r2SCAN gives Cu2 Lu1 Si2 (I4/mmm) a reflectivity for light of wavelength 450 nm of 47 %, a reflectivity for light of wavelength 550 nm of 48 %, a reflectivity for light of wavelength 633 nm of 53 % and a reflectivity for light of wavelength 650 nm of 53 %.

r2SCAN gives Al4 Er2 Ge2 Rh1 (I4/mmm) an E$_{form}$ of -0.8 eV/atom.